DFT results

compound & functional & remark & result \\
\hline
melt-quenched amorphous HfO₂-ZrO₂ (molar ratio 88:12) & r2SCAN+rVV10 & a learned potential made the glass & harmonic heat capacity (500 K) 0.334 J/(g K); harmonic heat capacity (600 K) 0.346 J/(g K) \\
amorphous Ge26Se38Te36 & r2SCAN+rVV10 & a learned potential made the glass & harmonic heat capacity (100 K) 0.192 J/(g K); harmonic heat capacity (150 K) 0.224 J/(g K); harmonic heat capacity (200 K) 0.239 J/(g K); harmonic heat capacity (250 K) 0.247 J/(g K); harmonic heat capacity (300 K) 0.251 J/(g K); harmonic heat capacity (400 K) 0.256 J/(g K) \\